Calculated properties

Q: What does DFT (LDA) give for the point defect Pd_B in wurtzite BP (1-in-36 replacement)?
A: The computed gap between the highest occupied and lowest unoccupied levels is 0.000 eV.